DFT results

With r²SCAN, we obtain for SrPrCuGaO5 (space group Cc) (remark: 4f moments left out) a magnetic moment of 0.00 μB/formula unit.

Calculations on LaNbF7 (space group Pmmn) with r2SCAN+rVV10 yield a magnetic moment per formula unit of 0.00 μB.

With r2SCAN+rVV10, we obtain for ikunolite (Bi4S3) a total magnetization of 0.00 μB per formula unit.

Calculations on IrRuPt2O8 (space group Immm) with GGA-PBEsol yield a total magnetic moment of 0.04 μB/formula unit.

Calculations on VIBr (space group Pna21) with r²SCAN yield a total magnetic moment of 3.0 μB per formula unit.

With r2SCAN+rVV10, we obtain for TlTaBr6Cl2 (space group P-1) a net magnetic moment of 0.00 μB/formula unit.

With r²SCAN, we obtain for Mg3Ta3W2Au4 (space group P4mm) a magnetic moment of 0.00 μB/formula unit.

With r2SCAN+rVV10, we obtain for GaSbTe (space group R-3m) a net moment m per formula unit of 0.00 μB.

Calculations on Sr2NiO2F2 (space group I4/mmm) with BLYP (remark: another spin order may be lower) yield a total magnetization of 0.69 μB per formula unit.

Calculations on VFeAs2 (space group P21/m) with r²SCAN yield a net magnetic moment of 0.00 μB per formula unit.

With r2SCAN+U, we obtain for MoTcF7 (space group C2) a total spin moment per formula unit of 0.00 μB.

With GGA-PBE, we obtain for MgNiMnF6 (space group Cm) a net magnetic moment of 5.00 μB/formula unit.

Calculations on NbOCl2 (space group C2/m) with r2SCAN+rVV10 yield a total magnetic moment of 0.00 μB per formula unit.

With optB86b-vdW, we obtain for TlAuSe (space group Cmcm) a net moment of 0.00 μB/formula unit.

With vdW-DF3-opt2, we obtain for TiTe3 (space group P21/m) a total magnetic moment of 0.00 μB per formula unit.

With r²SCAN, we obtain for Sc5ZrAu6 (space group Immm) a magnetic moment of 0.00 μB per formula unit.

With r²SCAN, we obtain for Fe6RhGe (space group P4/mmm) a magnetic moment of 17.69 μB/formula unit.

Calculations on FeTi5Nb18O36 (space group P3) with r2SCAN+U (remark: the magnetic order is undecided) yield a magnetic moment per formula unit of 4.04 μB.

With r2SCAN+rVV10, we obtain for Ba2ZrSeS3 (space group Immm) a magnetic moment of 0.00 μB per formula unit.

With r²SCAN, we obtain for GdZn3O4 (space group P3) (remark: the magnetic order is undecided) a magnetic moment of 0.78 μB per formula unit.

Calculations on Fe3InAl2 (space group P4/mmm) with HSE (remark: doubtful: the cell isn't fully relaxed; another spin order may be lower) yield a magnetic moment of 6.23 μB/formula unit.

With r²SCAN, we obtain for SrCuRuO5 (space group C2/c) a magnetic moment of 0.00 μB/formula unit.

With r²SCAN, we obtain for ScHfOs2 (space group Fm-3m) a net moment per formula unit of 0.00 μB.

Calculations on Ca2Mg2ThGe3O12 (space group I-42d) with r²SCAN yield a total magnetic moment of 0.00 μB/formula unit.